{"formula": "La4ON2", "sg": "R-3m", "xc": "r²SCAN+rVV10", "volume of the conventional unit cell (hexagonal axes) [Å³]": 444.6, "number of atoms in the cell": 21, "volume per atom [Å³]": 21.17}
{"formula": "MgTm2Ni2", "sg": "P4/mbm", "xc": "GGA-PBE", "volume of the conventional unit cell (Z = 2) [Å³]": 194.3}
{"formula": "Mo3Al2C", "sg": "P4132", "xc": "r²SCAN+rVV10", "volume of the conventional unit cell [Å³]": 320.2, "number of formula units Z": 4}
{"formula": "Ga6PAs3Sb2", "sg": "P-4m2", "xc": "PET-OMat-S (machine-learned potential)", "volume of the conventional unit cell (Z = 1) [Å³]": 303.6, "volume per atom [Å³]": 25.30}